{"compound": "film of monoclinic V2O5(001) on rhombohedral KLaS2(0001)", "method": "r²SCAN+rVV10", "separation work [J m⁻²]": 0.53, "smallest cross-interface atomic separation [angstrom]": 2.56, "interface dipole potential step ΔV [eV]": 4.50}
{"compound": "P-6m2 WC(11-20) on P-3m1 ZrS2(0001)", "method": "r²SCAN+rVV10", "remark": "this method failed a lab check: work of separation", "separation work [J m⁻²]": 1.24}
{"compound": "Au(111)–W2C(111) (ζ-Fe2N type) interface", "method": "r²SCAN+rVV10", "ideal work of separation (W_sep) [J m⁻²]": 2.89, "Wad (capped at 2γ_metal) [J m⁻²]": 2.45, "angle of contact [°]": 0, "interfacial spacing d [angstrom]": 1.76}
{"compound": "P-3m1 ZrSe2(0001) on Fm-3m Na2S(111)", "method": "r²SCAN+rVV10", "separation work [J m⁻²]": 0.267, "smallest cross-interface atomic separation [angstrom]": 2.95, "interface dipole potential step ΔV [eV]": 1.02}